DFT results

[PBEsol] Cs2CAs2 (space group C2/m): unit cell volume (10 atoms) = 384.5 Å³
[SCAN] Bi2PbSnO6 (space group Pmm2): unit cell volume (10 atoms) = 167.1 Å³, volume per atom = 16.71 Å³
[r2SCAN+rVV10] CoAuSe2Br4 (space group C2): unit cell volume (16 atoms) = 415.4 Å³
[MACE-MPA-0 (machine-learned potential)] Mg3HfAu4 (space group P4/mmm): unit cell volume (Z = 1) = 147.3 Å³, volume per atom = 18.41 Å³
[MACE-MPA-0 (machine-learned potential)] Y3AuZn2AlGa2 (space group Amm2): unit cell volume (18 atoms) = 370.7 Å³
[r2SCAN] tetragonal yttrium dicarbide: unit cell volume = 83.56 Å³, number of formula units Z = 2
[r2SCAN+D4] NO (nitrogen(II) oxide) (space group P2_1/m): unit cell volume (Z = 4) = 116.6 Å³
[LDA] CdTe (cadmium(II) telluride) (space group P6_3/mmc): unit cell volume (Z = 2) = 105.6 Å³
[EAM (force field)] TiMo7 (space group Cmmm): unit cell volume = 253.3 Å³, number of atoms in the cell = 16, volume per atom = 15.83 Å³
[PBEsol] Mg2HfZrO6 (space group P4/mmm): unit cell volume = 133.3 Å³, number of atoms in the cell = 10, volume per atom = 13.33 Å³
[r2SCAN] β1-NiZn (space group P4/mmm): unit cell volume = 23.14 Å³, number of formula units Z = 1
[MACE-MPA-0 (machine-learned potential)] MgIn2O4 (magnesium indate) (space group Cmce): unit cell volume = 361.2 Å³, number of atoms in the cell = 28
[OFR2] Ba2TiGeO6 (space group Fm-3m): unit cell volume (Z = 4) = 488.7 Å³
[PET-OMAD-S (machine-learned potential)] Cd2STe (space group P3m1): unit cell volume (4 atoms) = 117.0 Å³, volume per atom = 29.26 Å³
[HISS] SrVAlS4 (space group P4/nbm): unit cell volume (Z = 2) = 337.1 Å³, volume per atom = 24.08 Å³
[SevenNet-0+D3(BJ) (machine-learned potential)] GaAlO3 (space group R3m) (remark: doubtful: it relaxed to a cell whose proportions differ from the given one's by over 8%): unit cell volume (hexagonal axes) = 146.9 Å³, number of formula units Z = 3
[LDA] PdAl2 (space group Fm-3m): unit cell volume (12 atoms) = 199.5 Å³, volume per atom = 16.62 Å³
[GAM] Nb2C (space group Pnma): unit cell volume = 166.0 Å³, number of atoms in the cell = 12, volume per atom = 13.83 Å³
[PBEsol] Ge2SnTe4 (space group C2/m): unit cell volume = 405.9 Å³, number of formula units Z = 2
[r2SCAN+rVV10] Ba6SbS2Cl3 (space group C2/m): unit cell volume = 816.7 Å³, number of formula units Z = 2
[r2SCAN] LaAuSi (space group P-6m2): unit cell volume (3 atoms) = 70.38 Å³
[WC] Bi2STeH2 (space group P-3m1): unit cell volume (6 atoms) = 115.4 Å³
[TM] AgAlSe2 (silver aluminium diselenide) (space group R-3m): unit cell volume (hexagonal axes, 12 atoms) = 270.4 Å³
[r2SCAN] TiTa3C (space group P21/m): unit cell volume (Z = 8) = 603.6 Å³, volume per atom = 15.09 Å³
[HSE06] PbGe2 (space group C2/m): unit cell volume = 340.9 Å³, number of atoms in the cell = 12, volume per atom = 28.40 Å³
[r2SCAN] LaPd2Cu (space group R-3m): unit cell volume (hexagonal axes, 12 atoms) = 238.6 Å³, volume per atom = 19.88 Å³
[HSE06] AlB3AsSb3 (space group Pmm2): unit cell volume (Z = 1) = 153.8 Å³, volume per atom = 19.22 Å³
[r2SCAN] Ti3RhPt2Ge3 (space group Imm2): unit cell volume = 312.7 Å³, number of formula units Z = 2
[r2SCAN] TaWMo2 (space group Fm-3m): unit cell volume = 258.6 Å³, number of formula units Z = 4
[PET-OMat-S (machine-learned potential)] BeHg2Zn2Se5 (space group R3m): unit cell volume (hexagonal axes, Z = 3) = 751.1 Å³, volume per atom = 25.04 Å³
[PBE] NaBiO2 (space group C2/c): unit cell volume (16 atoms) = 258.4 Å³, volume per atom = 16.15 Å³
[r2SCAN+D3(BJ)] NbReS2Se2 (space group P-6m2): unit cell volume = 116.8 Å³, number of atoms in the cell = 6, volume per atom = 19.47 Å³